First-principles data

Compound  Space group  System  Theory  Mean lattice thermal conductivity in grains of 20 nm at 300 K by the Boltzmann equation in a learned potential [W/(m K)]
cadmium zinc sulfide CdZnS₂  I4̄2d  temperature: 300, grain: 20  Boltzmann equation in PET-MAD, on a structure that the potential relaxed and DFT didn't  2.02